DFT results

Calculations on indium phosphide (InP) (uniaxially strained by +1.2% along [111]) with DFT-PBE yield an average electron effective mass of 0.03 m_e. As measured, unstrained InP (zincblende, F-43m) has an electron mass of 0.08 m_e (298 K).

Calculations on CuAu-ordered AlGaN<sub>2</sub> (space group P-4m2) (1/1 superlattice) with DFT-r2SCAN yield an average electron effective mass of 0.26 m_e.

Calculations on LiSb3O8 (space group P21/c) with DFT-r2SCAN yield an average electron effective mass of 0.35 m_e.